r²SCAN run on CaAl₂O₄ (calcium aluminum oxide) (space group P2₁/m, No. 11) finished: shortest center-to-vertex distance in the O coordination polyhedron = 1.876 Å, longest center-to-vertex distance in the O coordination polyhedron = 1.993 Å